We ran r²SCAN on Ca2InOsO6 in P21/c (at 300 K) and found that its lattice thermal conductivity (a) is 5.3 W/(m K), its lattice thermal conductivity (b) is 5.3 W/(m K) and its lattice thermal conductivity (c) is 5.4 W/(m K).
We ran PBEsol on the nickel antimonide Ni$_{7}$Sb in Fm$\bar{3}$m and found that its density is 9.671 g/cm³, its mean distance to the nearest neighbour is 2.529 Å, its lattice constant a is 7.152 Å and its mean distance from the Sb site to its 12 nearest neighbours is 2.529 Å.